Computed values

Task: estimate the r²SCAN result for Pd2Pt2Sn (space group C2/m).
Answer: computed band gap in the presence of spin-orbit coupling 0.00 eV